DFT results

crystal	space group	method	formation energy from the elements [eV/atom]
AgInF<sub>4</sub>	Cmmm	DFT (r2SCAN)	-2.21
Te<sub>5</sub>Br<sub>2</sub>	C2/c	r2SCAN+rVV10	-0.10